Simulation summary

At the r2SCAN+rVV10 with HSE06 band edges level, S on Sb's site in YSbS3 (P21/m) shows a zero-phonon line for electron capture in charge state +1 of 0.71 eV, a Franck–Condon shift for electron capture at charge +1 of 0.75 eV, an avg. phonon energy (e⁻ capture at q = +1) of 18 meV, a lower bound on the Huang–Rhys factor S for electron capture in charge state +1 of 42.2 and a classical barrier for nonradiative electron capture in the +1 charge state of 0.00 eV.
At the r2SCAN with HSE06 band edges level, a Fe_Mg center in tetragonal CdHgMg2S4 (#121) (remark: further charges may be stable) shows a zero-phonon line (ZPL) for hole capture at q = 0 of 1.44 eV, a structural relaxation energy after a defect of charge 0 captures a hole of 0.32 eV, a mean phonon energy ħω for hole capture at q = 0 of 33 meV, a lower bound to the Huang-Rhys S factor for hole capture at a centre in charge state 0 of 9.8, a classical hole capture barrier (q = 0) of 0.96 eV and a PL peak position for radiative hole capture by the 0 charge state of 1.11 eV.
According to r2SCAN with HSE06 band edges, a N_O center in tetragonal Hf3GeO8 (#121) (site 8i at 0.21 0.21 0.41) has a zero-phonon line for electron capture in charge state 0 of 4.62 eV, a Franck–Condon shift for electron capture at charge 0 of 1.40 eV, an avg. phonon energy (e⁻ capture at q = 0) of 48 meV, a lower bound on the Huang–Rhys factor S for electron capture in charge state 0 of 29.1 and a luminescence band maximum for radiative capture of an electron by the defect with charge 0 of 3.21 eV.
According to r2SCAN with HSE06 band edges, a N_i center in α-trisilicon tetranitride has a zero-phonon line for electron capture in charge state +1 of 3.51 eV, a Franck–Condon shift for electron capture at charge +1 of 0.80 eV, an avg. phonon energy (e⁻ capture at q = +1) of 83 meV, a lower bound on the Huang–Rhys factor S for electron capture in charge state +1 of 9.7, a classical barrier for nonradiative electron capture in the +1 charge state of 2.29 eV and a luminescence band maximum for radiative capture of an electron by the defect with charge +1 of 2.71 eV.
At the r2SCAN with HSE06 band edges level, interstitial H in Na2CuH3 (Cmce) shows a zero-phonon line for electron capture in charge state 0 of 1.83 eV and a Franck–Condon shift for electron capture at charge 0 of 1.28 eV.
At the r2SCAN with HSE06 band edges level, interstitial O in Li4WO5 (P-1) (remark: further charges may be stable) shows a zero-phonon line for electron capture in charge state +1 of 3.28 eV, a Franck–Condon shift for electron capture at charge +1 of 1.51 eV, an avg. phonon energy (e⁻ capture at q = +1) of 84 meV, a classical barrier for nonradiative electron capture in the +1 charge state of 0.52 eV, a luminescence band maximum for radiative capture of an electron by the defect with charge +1 of 1.77 eV and an emission FWHM at room temperature for electron capture in charge state +1 of 0.87 eV.
At the r2SCAN with HSE06 band edges level, a V_N center in monoclinic LaCN2Cl (#11) (site 2e at 0.57 0.25 0.84) shows a zero-phonon line (ZPL) for hole capture at q = -3 of 3.44 eV, a structural relaxation energy after a defect of charge -3 captures a hole of 0.78 eV, a mean phonon energy ħω for hole capture at q = -3 of 79 meV, a classical hole capture barrier (q = -3) of 2.29 eV, a PL peak position for radiative hole capture by the -3 charge state of 2.67 eV and an emission FWHM at room temperature for hole capture in charge state -3 of 0.61 eV.
At the r2SCAN+rVV10 with HSE06 band edges level, a V_Sb center in tetragonal Sr4SbAsO (#107) shows a zero-phonon line for electron capture in charge state +2 of 1.15 eV, a Franck–Condon shift for electron capture at charge +2 of 0.30 eV, an avg. phonon energy (e⁻ capture at q = +2) of 25 meV, a lower bound on the Huang–Rhys factor S for electron capture in charge state +2 of 12.0, a classical barrier for nonradiative electron capture in the +2 charge state of 0.60 eV and a luminescence band maximum for radiative capture of an electron by the defect with charge +2 of 0.85 eV.
At the r2SCAN with HSE06 band edges level, F on O's site in monoclinic AlNbO4 (C2/m) (site 4i at 0.37 0 0.81) (remark: further charges may be stable) shows a zero-phonon line (ZPL) for hole capture at q = 0 of 3.61 eV, a structural relaxation energy after a defect of charge 0 captures a hole of 0.95 eV, a mean phonon energy ħω for hole capture at q = 0 of 87 meV, a lower bound to the Huang-Rhys S factor for hole capture at a centre in charge state 0 of 10.8, a classical hole capture barrier (q = 0) of 1.88 eV and a PL peak position for radiative hole capture by the 0 charge state of 2.67 eV.
According to r2SCAN+rVV10 with HSE06 band edges, a Pb_Tl center in rhombohedral DyTlSe2 (#166) (remark: further charges may be stable) has a zero-phonon line (ZPL) for hole capture at q = 0 of 1.21 eV, a structural relaxation energy after a defect of charge 0 captures a hole of 0.61 eV, a mean phonon energy ħω for hole capture at q = 0 of 10 meV, a lower bound to the Huang-Rhys S factor for hole capture at a centre in charge state 0 of 59.3, a classical hole capture barrier (q = 0) of 0.15 eV and a PL peak position for radiative hole capture by the 0 charge state of 0.60 eV.
According to r2SCAN with HSE06 band edges, a C_N center in monoclinic Ba3NF3 (#11) has a zero-phonon line (ZPL) for hole capture at q = -1 of 1.68 eV, a structural relaxation energy after a defect of charge -1 captures a hole of 0.67 eV, a mean phonon energy ħω for hole capture at q = -1 of 30 meV, a lower bound to the Huang-Rhys S factor for hole capture at a centre in charge state -1 of 22.4, a classical hole capture barrier (q = -1) of 0.38 eV and a PL peak position for radiative hole capture by the -1 charge state of 1.01 eV.
At the r2SCAN with HSE06 band edges level, Zn vacancy in 8H-ZnS (P63mc) (site 2b at 1/3 2/3 0.12) (remark: further charges may be stable) shows a zero-phonon line for electron capture in charge state -1 of 2.06 eV, a Franck–Condon shift for electron capture at charge -1 of 0.41 eV, an avg. phonon energy (e⁻ capture at q = -1) of 29 meV, a lower bound on the Huang–Rhys factor S for electron capture in charge state -1 of 14.2, a classical barrier for nonradiative electron capture in the -1 charge state of 1.68 eV and a luminescence band maximum for radiative capture of an electron by the defect with charge -1 of 1.65 eV.
According to r2SCAN with HSE06 band edges, a N_O center in hexagonal barium monoaluminate (#173) (site 6c at 0.18 0.68 0.74) (remark: further charges may be stable) has a zero-phonon line (ZPL) for hole capture at q = -1 of 2.92 eV, a structural relaxation energy after a defect of charge -1 captures a hole of 1.10 eV, a mean phonon energy ħω for hole capture at q = -1 of 64 meV, a lower bound to the Huang-Rhys S factor for hole capture at a centre in charge state -1 of 17.1, a classical hole capture barrier (q = -1) of 0.74 eV and a PL peak position for radiative hole capture by the -1 charge state of 1.81 eV.
According to r2SCAN with HSE06 band edges, a Ni_Zn center in spinel indium zinc sulfide has a zero-phonon line for electron capture in charge state +1 of 1.81 eV, a Franck–Condon shift for electron capture at charge +1 of 0.30 eV, an avg. phonon energy (e⁻ capture at q = +1) of 34 meV, a lower bound on the Huang–Rhys factor S for electron capture in charge state +1 of 9.1, a classical barrier for nonradiative electron capture in the +1 charge state of 1.87 eV and a luminescence band maximum for radiative capture of an electron by the defect with charge +1 of 1.51 eV.
At the r2SCAN with HSE06 band edges level, interstitial H in ZnSe2O5 (Pbcn) shows a zero-phonon line (ZPL) for hole capture at q = -1 of 2.51 eV, a structural relaxation energy after a defect of charge -1 captures a hole of 0.96 eV, a mean phonon energy ħω for hole capture at q = -1 of 55 meV, a classical hole capture barrier (q = -1) of 0.63 eV, a PL peak position for radiative hole capture by the -1 charge state of 1.55 eV and an emission FWHM at room temperature for hole capture in charge state -1 of 0.61 eV.
According to r2SCAN+rVV10 with HSE06 band edges, a Cl_O center in orthorhombic bismuthyl nitrate (#54) (site 4c at 0 0.51 0.25) (remark: further charges may be stable) has a zero-phonon line (ZPL) for hole capture at q = -1 of 2.11 eV, a structural relaxation energy after a defect of charge -1 captures a hole of 1.33 eV, a mean phonon energy ħω for hole capture at q = -1 of 38 meV, a lower bound to the Huang-Rhys S factor for hole capture at a centre in charge state -1 of 35.0, a classical hole capture barrier (q = -1) of 0.11 eV and a PL peak position for radiative hole capture by the -1 charge state of 0.78 eV.